[PET-MAD corrected by r2SCAN, by thermodynamic integration] YZr₂N₃ in No. 164: enthalpy of fusion from a DFT-corrected potential = 313.8 kJ/mol, volume change on melting (DFT-corrected potential) = 26.1 %, melting point = 3029 K
[PET-MAD corrected by optB86b-vdW, by thermodynamic integration] alpha-AuSe: enthalpy of fusion from a DFT-corrected potential = 31.0 kJ/mol, volume change on melting (DFT-corrected potential) = -2.7 %, melting point = 761 K